Simulation summary

| Compound | Space group | Theory | Result |
|---|---|---|---|
| Pd<sub>2</sub>NiNa<sub>2</sub>Se<sub>4</sub> | #69 | r2SCAN+rVV10 | volume of the unit cell 779.1 Å³; number of atoms in the cell 36 |
| Zn<sub>3</sub>Cd<sub>2</sub>S<sub>5</sub> | #160 | MACE-MPA-0 (machine-learned potential) | unit cell volume (hexagonal axes) 675.5 Å³; number of formula units Z 3 |
| CuTi | #187 | PBEsol | volume of the conventional unit cell 27.63 Å³; number of formula units Z 1 |
| TiHf<sub>4</sub>Sr<sub>23</sub>O<sub>32</sub> | #65 | r2SCAN0 | unit cell volume 2028 Å³; number of atoms in the cell 120 |